DFT results

According to DFT-r2SCAN, Cr on AlGaAs2(001) has a γ_int of 1.67 J m⁻².

At the DFT-r2SCAN level, LaIr2 on CdSe(000-1) shows a γ_int of -0.33 J m⁻².